{"compound": "AgCo4Ti5", "space_group": "P4/mmm", "system": "under uniaxial strain of +1.5% in the [110] direction", "method": "DFT (PBEsol)", "remark": "doubtful", "density of states within about 0.2 eV of the Fermi energy [states/eV per atom]": 1.210, "maximum local spin moment [μ_B]": 0.608, "strain-induced change in total energy [meV per atom]": 1.172}
{"compound": "strontium aluminate (SrAl2O4)", "space_group": "C2", "method": "DFT (r2SCAN)", "highest thickness-shear piezoelectric coupling K² [%]": 7.2, "max. e31,f (clamped film) [C m⁻²]": 0.46, "largest energy harvesting figure of merit e31,f²/ε [GPa]": 2.0}